Calculated properties

Within SevenNet-0 (machine-learned potential), AuTlO2 (P63/mmc) is found to have a unit-cell volume of 137.8 Å³ and a number of atoms in the cell of 8.
Within vdW-DF3-opt2, zinc-blende ZnS (F-43m, No. 216) is found to have a unit-cell volume (8 atoms) of 157.4 Å³.
GaAlNAs (P3m1) was studied in MACE-MPA-0 (machine-learned potential), where its unit-cell volume equals 66.60 Å³ and its number of atoms in the cell equals 4.
Cu2MgSiTe4 (I-42m, No. 121) was studied in HSEsol, where its unit-cell volume (16 atoms) equals 434.6 Å³.
Within r²SCAN, WC-type MoP is found to have a unit-cell volume (2 atoms) of 28.93 Å³ and a volume per atom of 14.47 Å³.
Within r²SCAN, Tl5Fe8S10 (I4/m) is found to have a unit-cell volume (46 atoms) of 970.1 Å³ and a volume per atom of 21.09 Å³.
Na3VS2Se2 (Fmm2) was studied in OFR2, where its unit-cell volume (32 atoms) equals 715.7 Å³.
Within PET-OMAD-S (machine-learned potential), CdInSbS (R3m, No. 160) is found to have a unit-cell volume (hexagonal axes) of 356.7 Å³ and a number of atoms in the cell of 12.